Computed values

[HSE06 hybrid DFT] InGaAl₂Sb₄ (Cm): mean interatomic distance between antimony and its 4 nearest neighbouring atoms = 2.710 Å